Calculated properties

## Ca2ZrS4 (space group Pbam, #55)
DFT (r2SCAN) results
mean phonon frequency ⟨ω⟩ for Ca atoms: 173 1/cm
mean phonon frequency ⟨ω⟩ for Zr atoms: 143 1/cm
mean phonon frequency ⟨ω⟩ for S atoms: 229 1/cm

## La3In5O12 (space group Ia-3d, #230)
DFT (r2SCAN) results
mean phonon frequency ⟨ω⟩ for La atoms: 130 1/cm
mean phonon frequency ⟨ω⟩ for In atoms: 171 1/cm
mean phonon frequency ⟨ω⟩ for O atoms: 392 1/cm

## K2SrCeSe4 (space group P2/m, #10)
r²SCAN+rVV10 results
mean phonon frequency ⟨ω⟩ for K atoms: 118 1/cm
mean phonon frequency ⟨ω⟩ for Sr atoms: 122 1/cm
mean phonon frequency ⟨ω⟩ for Ce atoms: 123 1/cm
mean phonon frequency ⟨ω⟩ for Se atoms: 120 1/cm

## NbO2I (space group Pnma, #62)
r²SCAN+rVV10 results
mean phonon frequency ⟨ω⟩ for Nb atoms: 245 1/cm
mean phonon frequency ⟨ω⟩ for O atoms: 442 1/cm
mean phonon frequency ⟨ω⟩ for I atoms: 92 1/cm

## Cu2MnSnSe2S2 (space group C2)
DFT (r2SCAN) results
first moment of the normalized phonon density of states: 167 1/cm
Debye temperature from the mean phonon frequency: 320 K
largest frequency gap in the phonon band structure: 27 1/cm
zero-point vibrational energy (ZPVE): 31.0 meV atom⁻¹
isochoric specific heat capacity (298 K): 0.357 kJ/(kg K)

## BaGdF5 (space group C2/c)
DFT (r2SCAN) results
mean phonon frequency ⟨ω⟩ for Ba atoms: 105 1/cm
mean phonon frequency ⟨ω⟩ for Gd atoms: 147 1/cm
mean phonon frequency ⟨ω⟩ for F atoms: 258 1/cm

## ordered Mg0.5Cd0.5Te (space group Amm2, #38)
r²SCAN+rVV10 results
mean phonon frequency ⟨ω⟩ for Mg atoms: 224 1/cm
mean phonon frequency ⟨ω⟩ for Cd atoms: 94 1/cm
mean phonon frequency ⟨ω⟩ for Te atoms: 96 1/cm

## Cu3POSe3 (space group Cm, #8)
DFT (r2SCAN) results
mean phonon frequency ⟨ω⟩ for Cu atoms: 112 1/cm
mean phonon frequency ⟨ω⟩ for P atoms: 407 1/cm
mean phonon frequency ⟨ω⟩ for O atoms: 414 1/cm
mean phonon frequency ⟨ω⟩ for Se atoms: 161 1/cm

## O3-type NaVS2
DFT (r2SCAN) results
first moment of the normalized phonon density of states: 208 1/cm
Debye temperature from the mean phonon frequency: 399 K
largest frequency gap in the phonon band structure: 0 1/cm
zero-point vibrational energy (ZPVE): 38.7 meV atom⁻¹
isochoric specific heat capacity (298 K): 0.660 kJ/(kg K)

## Rb2W3O9(TeO3) (space group P31c, #159)
DFT (r2SCAN) results
mean phonon frequency ⟨ω⟩ for Rb atoms: 59 1/cm
mean phonon frequency ⟨ω⟩ for W atoms: 193 1/cm
mean phonon frequency ⟨ω⟩ for Te atoms: 194 1/cm
mean phonon frequency ⟨ω⟩ for O atoms: 453 1/cm

## Rb3Ta(O2)4 (space group I-42m, #121)
DFT (r2SCAN) results
mean phonon frequency ⟨ω⟩ for Rb atoms: 81 1/cm
mean phonon frequency ⟨ω⟩ for Ta atoms: 188 1/cm
mean phonon frequency ⟨ω⟩ for O atoms: 408 1/cm

## Ni3TeO6 (space group R3, #146)
r²SCAN+U results
mean phonon frequency ⟨ω⟩ for Ni atoms: 225 1/cm
mean phonon frequency ⟨ω⟩ for Te atoms: 257 1/cm
mean phonon frequency ⟨ω⟩ for O atoms: 471 1/cm

## SrGa2S4 (space group I422, #97)
DFT (r2SCAN) results
mean phonon frequency ⟨ω⟩ for Sr atoms: 95 1/cm
mean phonon frequency ⟨ω⟩ for Ga atoms: 185 1/cm
mean phonon frequency ⟨ω⟩ for S atoms: 245 1/cm

## Mn2Fe(PO4)3 (space group C2/c, #15)
r²SCAN+U results
mean phonon frequency ⟨ω⟩ for Mn atoms: 285 1/cm
mean phonon frequency ⟨ω⟩ for Fe atoms: 198 1/cm
mean phonon frequency ⟨ω⟩ for P atoms: 635 1/cm
mean phonon frequency ⟨ω⟩ for O atoms: 501 1/cm

## rutile FeF2 (space group P4_2/mnm, #136)
r²SCAN+U results
mean phonon frequency ⟨ω⟩ for Fe atoms: 215 1/cm
mean phonon frequency ⟨ω⟩ for F atoms: 279 1/cm

## HfTi2Pt4Sb4 (space group I-42m, #121)
DFT (r2SCAN) results
mean phonon frequency ⟨ω⟩ for Hf atoms: 141 1/cm
mean phonon frequency ⟨ω⟩ for Ti atoms: 235 1/cm
mean phonon frequency ⟨ω⟩ for Pt atoms: 119 1/cm
mean phonon frequency ⟨ω⟩ for Sb atoms: 148 1/cm